Calculated properties

## FePt (100) on LaTaO₄ (001)
r2SCAN+rVV10 results
shortest interatomic distance across the interface: 2.02 angstrom
interface dipole potential: 1.84 eV

## orthorhombic Y₂Cu₂Ga₃ (#63)
r2SCAN meta-GGA results
interband part of Im ε(ω) at a photon energy of 0.5 eV: 68
interband part of Im ε(ω) at a photon energy of 0.75 eV: 43
interband part of Im ε(ω) at a photon energy of 1 eV: 30
interband part of Im ε(ω) at a photon energy of 1.25 eV: 16
interband part of Im ε(ω) at a photon energy of 1.5 eV: 16
interband part of Im ε(ω) at a photon energy of 2 eV: 15

## GeSb₂Te₄ (0001) on hexagonal BN (0001)
r2SCAN+rVV10 results
separation work: 0.280 J m-2
shortest interatomic distance across the interface: 3.82 angstrom
interface dipole potential: 0.262 eV

## ZrRu (100)/Cu₂HgSiSe₄ (010) contact
r2SCAN+rVV10 with HSE06 band edges results
remark: this method failed a lab check: a barrier's change between two metals on one substrate
Schottky barrier to the conduction band: 0.328 eV
Schottky barrier to the valence band: 0.712 eV

## Sc6Ni16Al7 (Fm-3m)
r2SCAN meta-GGA results
Re(ε) at 633 nm: -6.7
imaginary part of the relative permittivity at 633 nm: 17

## monoclinic GdY₁₅O₂₄ (#5)
r2SCAN meta-GGA results
elastic constant C44: 74.6 GPa
elastic constant C55: 54.8 GPa
elastic constant C66: 73.2 GPa
elastic constant C15: -0.1 GPa
elastic constant C25: -0.1 GPa
elastic constant C35: 0.0 GPa

## SrCaNb2N2O4 (I4mm)
DFT-LDA results
⟨ε∞⟩: 5.324
static refractive index n(0) averaged over directions: 2.308
Δn (ne − no): 0.054

## monoclinic Tm(NO₃)₃ (#14)
r2SCAN+rVV10 results
elastic constant C46: -0.2 GPa

## rhombohedral KErO₂ (#166), erbium self-interstitial
r2SCAN with HSE06 band edges results
remark: further charges may be stable; 4f levels left out
(3+/2+) defect level above the top of the valence band: 4.24 eV
(3+/2+) defect level below the bottom of the conduction band: 1.40 eV
(2+/+) defect level above the top of the valence band: 4.70 eV
(2+/+) defect level below the bottom of the conduction band: 0.94 eV

## cubic MgZrAuAg (#216)
r2SCAN meta-GGA results
heat of formation: -0.41 eV atom⁻¹

## epsilon-Ti2N (P42/mnm), at 300 K
r2SCAN meta-GGA results
remark: metallic, and in good metals electrons carry most of the heat; the lattice part leaves out scattering by electrons, so may be too high
κel at 300 K from the Wiedemann–Franz relation: 32 W/m·K
lattice thermal conductivity along the a axis: 48 W/m·K
κ_lat (b axis): 48 W/m·K
κph ∥ c: 61 W/m·K

## monoclinic Y₆Si₂BiTe₃ (#12)
r2SCAN+rVV10 results
(ρλ)_max (worst transport axis): 47.8 ×10⁻¹⁶ Ω m²